Ba₂MnNbO₆ (I4/mmm, No. 139) (temp. 600 K) was studied in r²SCAN+U, where its ω at 50% κph accumulation (100 nm grains) equals 105 cm^-1 and its ω at 90% κph accumulation (100 nm grains) equals 342 cm^-1.

K₂Sm₂IrO₇ (R3̄c, No. 167) (temp. 300 K) was studied in r²SCAN, where its ω at 50% κph accumulation (100 nm grains) equals 53 cm^-1 and its ω at 90% κph accumulation (100 nm grains) equals 142 cm^-1.

Y₂CoGeO₆ (P2₁/c, No. 14) (temp. 600 K) was studied in r²SCAN+U, where its ω at 50% κph accumulation (100 nm grains) equals 83 cm^-1 and its ω at 90% κph accumulation (100 nm grains) equals 275 cm^-1.

Ba2ZnSe3 (Pnma) (at 600 K) was studied in r²SCAN+rVV10, where its ω at 50% κph accumulation (100 nm grains) equals 40 cm^-1 and its ω at 90% κph accumulation (100 nm grains) equals 95 cm^-1.

ScGa₂AlO₆ (C2/c, No. 15) (temp. 300 K) was studied in r²SCAN, where its ω at 50% κph accumulation (100 nm grains) equals 99 cm^-1 and its ω at 90% κph accumulation (100 nm grains) equals 280 cm^-1.

Within r²SCAN, La₂WN₄ (Fddd, No. 70) (temp. 300 K) is found to have an ω at 50% κph accumulation (100 nm grains) of 67 cm^-1 and an ω at 90% κph accumulation (100 nm grains) of 184 cm^-1.

Within r²SCAN, ZnBe₂Te₃ (Cc, No. 9) (temp. 600 K) is found to have an ω at 50% κph accumulation (100 nm grains) of 61 cm^-1 and an ω at 90% κph accumulation (100 nm grains) of 123 cm^-1.

Within r²SCAN+rVV10, K4ZnAs2 (R-3m) (at 300 K) is found to have an ω at 50% κph accumulation (100 nm grains) of 39 cm^-1 and an ω at 90% κph accumulation (100 nm grains) of 86 cm^-1.

Within r²SCAN+rVV10, Cr₃MoSe₈ (Pm, No. 6) (temp. 300 K) is found to have an ω at 50% κph accumulation (100 nm grains) of 75 cm^-1 and an ω at 90% κph accumulation (100 nm grains) of 120 cm^-1.

Within r²SCAN+rVV10, Ca5As4 (Cmce) (at 300 K) is found to have an ω at 50% κph accumulation (100 nm grains) of 59 cm^-1 and an ω at 90% κph accumulation (100 nm grains) of 155 cm^-1.

brownmillerite Sr₂MnAlO₅ (temp. 300 K) was studied in r²SCAN+U, where its ω at 50% κph accumulation (100 nm grains) equals 99 cm^-1 and its ω at 90% κph accumulation (100 nm grains) equals 466 cm^-1.

Zn3ScAlO6 (R3m) (at 300 K) was studied in r²SCAN, where its ω at 50% κph accumulation (100 nm grains) equals 120 cm^-1 and its ω at 90% κph accumulation (100 nm grains) equals 308 cm^-1.

Sr3P3N7 (P2/c) (at 600 K) was studied in r²SCAN, where its ω at 50% κph accumulation (100 nm grains) equals 72 cm^-1 and its ω at 90% κph accumulation (100 nm grains) equals 587 cm^-1.

ScAlCr₂O₆ (R3, No. 146) (temp. 600 K) was studied in r²SCAN+U, where its ω at 50% κph accumulation (100 nm grains) equals 133 cm^-1 and its ω at 90% κph accumulation (100 nm grains) equals 311 cm^-1.

Within r²SCAN, BiInO₃ (R3c, No. 161) (temp. 300 K) is found to have an ω at 50% κph accumulation (100 nm grains) of 53 cm^-1 and an ω at 90% κph accumulation (100 nm grains) of 178 cm^-1.

Within r²SCAN+rVV10, CuSn₂As₃ (Cc, No. 9) (temp. 300 K) is found to have an ω at 50% κph accumulation (100 nm grains) of 51 cm^-1 and an ω at 90% κph accumulation (100 nm grains) of 105 cm^-1.

K₂Cu₃P₄O₁₂F₄ (P2₁/c, No. 14) (temp. 300 K) was studied in r²SCAN, where its ω at 50% κph accumulation (100 nm grains) equals 39 cm^-1 and its ω at 90% κph accumulation (100 nm grains) equals 239 cm^-1.

Within r²SCAN+U, CoMn₂TiO₆ (R3, No. 146) (temp. 600 K) is found to have an ω at 50% κph accumulation (100 nm grains) of 96 cm^-1 and an ω at 90% κph accumulation (100 nm grains) of 243 cm^-1.

CuMnAsS₄ (Imma, No. 74) (temp. 300 K) was studied in r²SCAN, where its ω at 50% κph accumulation (100 nm grains) equals 59 cm^-1 and its ω at 90% κph accumulation (100 nm grains) equals 172 cm^-1.

Zr₂FePtBi₂ (I4̄2d, No. 122) (temp. 300 K) was studied in r²SCAN, where its ω at 50% κph accumulation (100 nm grains) equals 58 cm^-1 and its ω at 90% κph accumulation (100 nm grains) equals 128 cm^-1.

YCuMnTe₃ (Cmcm, No. 63) (temp. 300 K) was studied in r²SCAN+rVV10, where its ω at 50% κph accumulation (100 nm grains) equals 36 cm^-1 and its ω at 90% κph accumulation (100 nm grains) equals 97 cm^-1.

Within r²SCAN, SiPN₃ (P2₁, No. 4) (temp. 300 K) is found to have an ω at 50% κph accumulation (100 nm grains) of 196 cm^-1 and an ω at 90% κph accumulation (100 nm grains) of 383 cm^-1.

Within r²SCAN+rVV10, Mg₃BiSb (P2₁/m, No. 11) (temp. 300 K) is found to have an ω at 50% κph accumulation (100 nm grains) of 40 cm^-1 and an ω at 90% κph accumulation (100 nm grains) of 112 cm^-1.

Within r²SCAN, Sr3TiGe2O9 (P-3m1) (at 300 K) is found to have an ω at 50% κph accumulation (100 nm grains) of 140 cm^-1 and an ω at 90% κph accumulation (100 nm grains) of 350 cm^-1.